Simulation summary

Task: estimate the DFT-r2SCAN result for YScSi (I4/mmm).
Answer: energy above hull 0.0 meV/atom, cohesive energy 5.01 eV/atom, states at Fermi level 0.54 per eV per atom, unenhanced Sommerfeld coefficient 3.84 mJ/(mol K²) and density 3.91 g/cm³